DFT results

| formula | space group | method | calculated smallest direct gap [eV] |
|---|---|---|---|
| monoclinic AcNbO4 | #13 | hybrid DFT (HSE06) | 5.25 |